First-principles data

We ran r2SCAN with HSE06 band edges on a missing bismuth atom (v_Bi) in alpha-Bi2Mo3O12 (site 4e at 0.09 0.13 0.42, in the growth that favours it most) (remark: further charges may be stable) and found that its defect formation energy E^f for a mid-gap Fermi level is 2.53 eV.
We ran r2SCAN+rVV10 on R-3m PdCoO2(01-12) on P63mc InN(11-20) (remark: this method failed a lab check: work of separation) and found that its interface separation energy is 1.76 J/m2.